Calculated properties

Hg$_2$Mg$_3$Se$_5$ [I-4m2] / HSE06+SOC / thermopower of the undoped material at 900 K assuming DOS-proportional scattering -747 μV/K